Computed values

At the r2SCAN level, La3Cu4Zn2 in C2/m shows a CIE 1976 lightness of 85, a redness (a*) of 2, a colour coordinate b* of 20 and a CIE 1976 a,b chroma of 20. At the r2SCAN level, tetragonal Co-Al compound CoAl2 in P4/mmm shows a CIE 1976 lightness of 62, a redness (a*) of 1, a colour coordinate b* of -6 and a CIE 1976 a,b chroma of 6. According to r2SCAN, monoclinic Nb-Ni-Al compound NbNi4Al in C2/m has a CIE 1976 lightness of 75, a redness (a*) of 2, a colour coordinate b* of -6 and a CIE 1976 a,b chroma of 6. According to r2SCAN, orthorhombic Ca-Pd-Au compound CaPd2Au5 in Pbam has a CIE 1976 lightness of 79, a redness (a*) of 1, a colour coordinate b* of 6 and a CIE 1976 a,b chroma of 6. According to r2SCAN, tetragonal Sr-Pt-Ga compound SrPt2Ga2 in I4/mmm has a CIE 1976 lightness of 83, a redness (a*) of -6, a colour coordinate b* of 12 and a CIE 1976 a,b chroma of 14. According to r2SCAN, cubic Mn-V-Ga compound Mn2VGa in Fm-3m has a CIE 1976 lightness of 74, a redness (a*) of 2, a colour coordinate b* of -2 and a CIE 1976 a,b chroma of 3. At the r2SCAN level, monoclinic Ti-Ta-W compound TiTa4W in C2/m shows a CIE 1976 lightness of 74, a redness (a*) of 4, a colour coordinate b* of 1 and a CIE 1976 a,b chroma of 4. According to r2SCAN, orthorhombic Ti-Rh-Zn compound TiRh6Zn5 in Cmmm has a CIE 1976 lightness of 77, a redness (a*) of 1, a colour coordinate b* of -4 and a CIE 1976 a,b chroma of 4. According to r2SCAN, FeRuIrGa in F-43m has a CIE 1976 lightness of 79, a redness (a*) of 2, a colour coordinate b* of -5 and a CIE 1976 a,b chroma of 6. At the r²SCAN+rVV10 level, rock-salt tin monotelluride in Fm-3m shows a CIE 1976 lightness of 89, a redness (a*) of 7, a colour coordinate b* of 0.00 and a CIE 1976 a,b chroma of 7. According to r2SCAN, Mg3Pd12Bi in P4/mmm has a CIE 1976 lightness of 83, a redness (a*) of 0.00, a colour coordinate b* of 0.00 and a CIE 1976 a,b chroma of 0.00. According to r2SCAN, tetragonal calcium nickel zinc arsenide Ca2Ni4ZnAs3 in P-4m2 has a CIE 1976 lightness of 78, a redness (a*) of 1, a colour coordinate b* of 10 and a CIE 1976 a,b chroma of 10. At the r2SCAN level, Heusler Pd2MnAl in Fm-3m shows a CIE 1976 lightness of 75, a redness (a*) of 5, a colour coordinate b* of 8 and a CIE 1976 a,b chroma of 10. According to r2SCAN, tetragonal Pd-Ga-Al compound PdGaAl4 in I41/amd has a CIE 1976 lightness of 79, a redness (a*) of -2, a colour coordinate b* of -10 and a CIE 1976 a,b chroma of 10. According to r2SCAN, rhombohedral Y-Rh-Ir-Ga compound YRh2IrGa4 in R-3m has a CIE 1976 lightness of 75, a redness (a*) of -1, a colour coordinate b* of 5 and a CIE 1976 a,b chroma of 5. According to r2SCAN, skutterudite-type nickel triphosphide has a CIE 1976 lightness of 77, a colour coordinate b* of -1 and a CIE 1976 a,b chroma of 7.